Crystal & Space group & System & Functional & Work function [eV] \\
\hline
Y2ScRh3 & P4/mmm & (101) surface, 9.4 Å film & MS1 & 2.94 \\
NbTi$_5$C$_5$(010) & #12 & - & DFT (r2SCAN) & 3.87 \\